Simulation summary

According to r²SCAN+D3(BJ), monoclinic Hf2ZrSnS8 (hafnium zirconium tin sulfide) in P2 has a cell parameter a of 5.900 Å, a b of 7.305 Å, a cell parameter along the c axis of 6.314 Å, a volumetric mass density of 5.025 g/cm^3 and a nearest-neighbor distance averaged over all atoms of 2.544 Å.

At the DFT (r2SCAN) level, monoclinic Mg-Rh-Zn compound Mg2RhZn in Pm shows a Rh-4d N(EF) per eV per Rh atom of 0.37 and a Zn-3d N(EF) per eV per Zn atom of 0.005.

At the DFT (r2SCAN) level, Mn2Pd3Au3 in Immm shows a net magnetization of 1.09 μB per atom.

At the MPB, on r²SCAN with the gap of HSE06 level, pyrochlore yttrium zirconate shows a shortest wavelength with anomalous dispersion in a waveguide of 567 nm.

According to DFT (r2SCAN), VCo3Ni4 in I4/mmm has a density of states at the Fermi energy of 0.69 per eV per atom.

At the DFT (r2SCAN) level, a statistically disordered mixed crystal of MgxCu1−xWO4 (x = 0.125) in P2/c (remark: The cell didn't keep the structure that is given, since it was strained by 7%, so its values are those of a distorted form) shows a ΔH_mix of 4.1 meV per atom, a ΔH_mix/[x(1 − x)] of 0.225 eV per shared site and a volumetric mass density of 7.66 g/cm^3.

According to DFT (LDA), tetragonal RbMg4P2As in P4/mmm has a theoretical min. direct gap of 1.390 eV.

According to r²SCAN with HSE06 band edges, a Ge monovacancy in monoclinic Na2Ga2GeO6 in C2/m (in the growth limit that most favours this defect) (remark: further charges may be stable) has an energy of formation for net charge +1 with the electron chemical potential at the VBM of 5.60 eV, an energy of formation for net charge 0 with the electron chemical potential at the VBM of 7.01 eV, an energy of formation for net charge -1 with the electron chemical potential at the VBM of 9.26 eV, an energy of formation for net charge -2 with the electron chemical potential at the VBM of 11.60 eV, an energy of formation for net charge -3 with the electron chemical potential at the VBM of 13.77 eV and an energy of formation for net charge -4 with the electron chemical potential at the VBM of 17.81 eV.

At the DFT (r2SCAN) level, inverse perovskite Er3InN shows a stiffness coefficient c11 of 206 GPa, a stiffness coefficient c12 of 46.6 GPa and a stiffness coefficient c44 of 73.0 GPa.

According to DFT (r2SCAN), CaWB3 in P21/m has a ħω_p (intraband, unscreened) of 3.52 eV, a minimum Drude plasma frequency over polarization directions of 2.89 eV, a lowest plasmon energy ħω_pl of 19.69 eV, a fraction of incident sunlight absorbed by an opaque specimen of 48 %, a visible light transmission (VLT) through a 10 nm film of 26 % and a bandwidth of hyperbolic dispersion of 0.00 eV.

According to Eliashberg theory (on r²SCAN's linear response, with PBEsol's spin-orbit correction), Sc2SbS in R-3m (spin-orbit: if heavy) has a clean-limit coherence length (r2SCAN, with any SOC correction) of 616 nm and a r2SCAN λ⟨ω²⟩ with spin-orbit correction where applied of 216 meV².

According to hybrid DFT (HSE06), rhombohedral CsRbKCu3AsP in R3m (2/2 superlattice) has a theoretical bandgap of 2.08 eV.